First-principles data

Compound; Symmetry; Method; Remark; Magnetic moment [μB/formula unit]
Ba2LaNi3O7; #47; r²SCAN+rVV10; -; 3.79
TbTaOs2; #225; r2SCAN; 4f moments left out; 0.00
NaMgVCl6; #163; r²SCAN+U; -; 2.00
Zr3BiTe; #129; r²SCAN+rVV10; -; 0.00
Cr2AlC (chromium aluminum carbide); #12; rev-vdW-DF2; another spin order may be lower; 1.35
BaCaNb4N8; #162; r2SCAN; -; 0.00
β1-NiZn; -; PBE; -; 0.00
Sr2ZnSi2O7; P-421m; r2SCAN; -; 0.00
Ag2ZnGa; #25; r²SCAN+rVV10; -; 0.00
Lu15AgBi16O48; #1; r2SCAN; -; 0.00
CdCo3Ge2; #191; r²SCAN+rVV10; another spin order may be lower; 3.23
U3SiB4; #47; r2SCAN; the magnetic order is undecided; 0.00
BaPt2Sb2; #12; r2SCAN; -; 0.00
PbSnF6; #148; r2SCAN; -; 0.00
Pb8Zr7TcO24; #146; HSEsol; -; 3.00
Mn4Rh4BiSb3; #215; PBEsol+SOC; another spin order may be lower; 13.13
Cr2SiMoC4; P3m1; HSE06; another spin order may be lower; 5.78
ZnCoAl4O8; #216; r²SCAN+U; -; 0.00
Rh2FeSn; I4/mmm; BEEF-vdW; -; 3.98
Ac2CoFeO6; #12; r²SCAN+U; -; 5.0
NbCrC2; P4/mmm; r²SCAN+SOC; another spin order may be lower; 2.50
BaLa2O4; #227; HSE06; -; 0.00
CuAl2AsSe2; #119; r²SCAN+rVV10; -; 0.00
KIOF4; #11; r2SCAN; -; 0.00
C4H8CrO5; #15; r²SCAN+U+rVV10; -; 0.00
ScGaAl2O6; #148; r2SCAN; -; 0.00
MnFePtNi5; #38; SCAN+rVV10; another spin order may be lower; 10.86
Ca2Ru2Si; Immm; r2SCAN; -; 0.00
BaSrZrO4; P-1; r2SCAN; -; 0.00
CoPd3Ni4; #123; WC; another spin order may be lower; 5.56
K2H6C3(HCO3)2; #15; r²SCAN+rVV10; -; 0.00
Sc2Pt; #140; r2SCAN; -; 0.82